DFT results

ICl (P21/c) by r²SCAN+rVV10 shifted to the HSE06 gap => computed blueshift of the absorption onset from the bandgap 0.21 eV, threshold energy for direct absorption of 10 per micrometer 3.08 eV, direct optical absorption coefficient α at λ = 589 nm 0.00 per μm, maximum theoretical PV efficiency for a 0.5-micrometer-thick absorber (direct absorption only) 11.0 %
hexagonal La2PdAl3 (P63/mmc) by r²SCAN => enthalpy of formation -0.68 eV/atom
trigonal Cs3KHg2F9 (P-3m1) by r²SCAN => unsigned on-site spin magnetic moment (Hg, w/ SOC) 0.17 μ_B, total m_s (with SOC) 0.97 μB per formula unit
HfSiO4 (I41/amd), O vacancy by PBE0 (remark: some electrons of v_O(-3) may be the host's own) => transition level ε(−2/−3) measured from the VBM 7.09 eV